HfZrFeSi2 in C2/m by r2SCAN meta-GGA => dNN(Fe–Si) 2.27 Å, dNN(Hf–Si) 2.70 Å, dNN(Zr–Si) 2.75 Å
C₁₀H₁₄CuN₄O₁₂ in P-1 by r2SCAN+rVV10 => dNN(O–H) 0.97 Å, dNN(N–H) 1.04 Å, dNN(C–H) 1.07 Å, dNN(C–O) 1.22 Å, shortest N–N bond length 1.32 Å, dNN(C–N) 1.35 Å
AlV2Se4 in Fd-3m by r2SCAN meta-GGA => dNN(Al–Se) 2.40 Å, dNN(V–Se) 2.59 Å
LaIr₄Zn₈ in I4/mmm by r2SCAN meta-GGA => dNN(Ir–Zn) 2.57 Å, shortest Zn–Zn bond length 2.68 Å, dNN(La–Zn) 2.94 Å
Pt2Ge3 in P63/mmc by r2SCAN meta-GGA => dNN(Pt–Ge) 2.51 Å
Sr₂SiSe₂S₂ in P2₁/m by r2SCAN+rVV10 => dNN(Si–S) 2.12 Å, dNN(Si–Se) 2.26 Å, dNN(Sr–S) 3.03 Å
C₁₄H₁₀BrN₃O₃ in P1 by r2SCAN+rVV10 => dNN(C–Br) 1.89 Å
Ba₅Re₃O₁₅Cl in P6₃cm by r2SCAN meta-GGA => dNN(Re–O) 1.74 Å, dNN(Ba–O) 2.72 Å, dNN(Ba–Cl) 3.35 Å
Ta₂MnCo in Fm-3m by r2SCAN meta-GGA => dNN(Ta–Co) 2.65 Å, dNN(Ta–Mn) 2.65 Å
CuNbO₃ in P2₁/c by r2SCAN meta-GGA => dNN(Nb–O) 1.88 Å, dNN(Cu–O) 1.94 Å
RaZn2O3 in I4/mmm by r2SCAN meta-GGA => dNN(Zn–O) 1.98 Å, dNN(Ra–O) 2.82 Å
Ta₇Fe₆B₈ in P6/m by r2SCAN meta-GGA => shortest B–B bond length 1.84 Å, dNN(Fe–B) 2.17 Å, dNN(Ta–B) 2.38 Å
SmRhZn in Pnma by r2SCAN meta-GGA => dNN(Rh–Zn) 2.62 Å, dNN(Sm–Rh) 2.93 Å
SrB₄O₆F₂ in P-1 by r2SCAN meta-GGA => dNN(B–O) 1.35 Å, dNN(B–F) 1.44 Å, dNN(Sr–F) 2.42 Å
Na₆CoBr₆Cl₂ in R-3m by r2SCAN+U+rVV10 => dNN(Co–Br) 2.64 Å, dNN(Na–Cl) 2.87 Å
Ba₄AgN in P2₁/c by r2SCAN meta-GGA => dNN(Ba–N) 2.48 Å, shortest Ag–Ag bond length 2.92 Å
Ti4MnRh5 in P4/mmm by r2SCAN meta-GGA => dNN(Ti–Rh) 2.61 Å, dNN(Mn–Rh) 2.70 Å
Ti₅Sb₈ in I4₁22 by r2SCAN meta-GGA => dNN(Ti–Sb) 2.70 Å
Ca5Co2Sc2O12 in C2 by r2SCAN+U => dNN(Co–O) 1.86 Å, dNN(Sc–O) 2.05 Å, dNN(Ca–O) 2.32 Å
Y₃Ru₂Si₄ in C2/m by r2SCAN meta-GGA => dNN(Ru–Si) 2.34 Å, dNN(Y–Si) 2.90 Å
C₄H₁₆ClN₈NpO₆ in C2/c by r2SCAN+rVV10 => dNN(N–H) 1.01 Å, dNN(C–O) 1.27 Å, dNN(Np–O) 1.83 Å, dNN(H–Cl) 2.28 Å
SmHoY₂N₄ in P2/m by r2SCAN meta-GGA => dNN(Y–N) 2.44 Å, dNN(Ho–N) 2.46 Å, dNN(Sm–N) 2.49 Å
Rb4Na2BiSb in P-6m2 by r2SCAN+rVV10 => dNN(Na–Bi) 3.31 Å, dNN(Na–Sb) 3.31 Å, shortest Rb–Rb bond length 3.78 Å, dNN(Rb–Na) 3.81 Å
Nb₃Ni₃C in Fd-3m by r2SCAN meta-GGA => dNN(Nb–C) 2.16 Å, shortest Ni–Ni bond length 2.43 Å